Task: estimate the r2SCAN meta-GGA result for La5Si3O13 in P6_3/m.
Answer: ratio of bulk to shear moduli (K/G) 2.63, longitudinal sound velocity 5.89 km/s, transverse wave speed cT 2.96 km/s, Debye-averaged speed of sound 3.32 km/s, Debye temp. 408 K and κph,min 1.1 W/m·K

Q: What does r2SCAN meta-GGA give for Ba2BiSbO6 in Fm-3m?
A: The ratio of bulk to shear moduli (K/G) is 2.06, the longitudinal sound velocity is 5.48 km/s, the transverse wave speed cT is 2.98 km/s, the Debye-averaged speed of sound is 3.32 km/s, the Debye temp. is 394 K and the κph,min is 1.0 W/m·K.